Computed values

| crystal | symmetry | case | method | remark | result | measured |
|---|---|---|---|---|---|---|
| Ca2InSi | Amm2 | - | r²SCAN | - | resistivity–mean free path product along the worst axis 147 ×10⁻¹⁶ Ω m² | - |
| monoclinic Sr2Sn3O8 | C2/m | temperature: 300, mass of: Sn, mass: 47.9 | Boltzmann equation in the hybrid HSE06, with Sn's mass set to 47.9 | - | average lattice thermal conductivity at 300 K from the Boltzmann transport equation (HSE06, mass of one element changed) 8.88 W/m-K; maximum directional κ_lat at T = 300 K from the phonon BTE with HSE06 force constants and an artificial mass for one element 10.54 W/m-K; lattice thermal conductivity along the least conductive direction at 300 K (BTE, HSE06, atomic mass of one element changed) 7.19 W/m-K; phonon thermal conductivity anisotropy (highest/lowest direction) at 300 K from the Boltzmann equation in HSE06, with mass substitution on one element 1.47; directionally averaged lattice thermal conductivity of the isotopically pure crystal at 300 K from the Boltzmann transport equation using HSE06, with an altered atomic mass for one element 8.93 W/m-K; mean relative phonon linewidth at 300 K (BTE, HSE06, one element's mass changed) 1.44 % | - |
| monoclinic HgOsO4 | C2/c | - | HSE | - | calculated band gap with SOC 0.00 eV | - |
| In3Ga2P2As3 | R3m | - | r²SCAN | without LO-TO splitting | highest Γ-point phonon frequency 357 cm^-1 | - |
| α-Sn | Fd-3m | - | revPBE | - | elastic stiffness c33 52.2 GPa; elastic stiffness c44 25.5 GPa; elastic stiffness c66 25.5 GPa | C44 36.2 GPa (gray tin) |
| monoclinic calcium tungstate (CaWO4) | P2/c | - | r²SCAN | - | ion-clamped dielectric constant 3.91; ionic contribution to the dielectric constant 9.77; refr. index 1.98; birefringence 0.082; sub-gap reflectivity R 0.108; electronic polarisability 8.96 Å³ per formula unit | CaWO4 (scheelite, I41/a): electronic permittivity 3.75 (along c), refractive index 1.918 (at 589 nm), size of the birefringence 0.017 (at 589 nm) |
| orthorhombic BaGa2Te4 | Cccm | at a temperature of 600 K | r2SCAN+rVV10 | - | median v_g of heat-carrying phonons along the κ_max direction 1.2 km s⁻¹; median lifetime of heat-carrying phonons along the direction of highest thermal conductivity 7.7 ps | - |
| monoclinic yttrium oxide | - | S at the O position, 2a site, fractional coordinates 0, 0, 0, growth limit where the defect forms most readily | r2SCAN with HSE06 band edges | further charges may be stable | formation energy at the VBM for charge state +4 -2.55 eV; formation energy at the VBM for charge state +3 -1.00 eV; formation energy at the VBM for charge state +2 -0.48 eV; formation energy at the VBM for charge state +1 0.36 eV; formation energy at the VBM for charge state 0 1.24 eV; formation energy at the VBM for charge state -1 6.58 eV | - |
| monoclinic Cs2TcI4Br2 | C2/m | - | r2SCAN+rVV10 | - | mean Bader effective charge Q_B of Cs 0.83 e; mean Bader effective charge Q_B of Tc 1.18 e; mean Bader effective charge Q_B of I -0.45 e; mean Bader effective charge Q_B of Br -0.52 e | - |
| cubic Mg4B6O13 | I-43m | - | HSE | - | calculated smallest direct band-gap energy E_g,dir 6.96 eV | - |
| monoclinic LaAc2NpO8 | P2/m | - | r²SCAN | - | ΔE_hull 27 meV per atom; cohesive energy 6.55 eV per atom; density ρ 8.54 g/cc; formation energy per atom including spin-orbit coupling -3.404 eV per atom | - |
| alpha-boron | - | - | HISS | - | calculated band gap E_g 2.27 eV | B (phase not stated): band gap 1.5 eV (300 K) |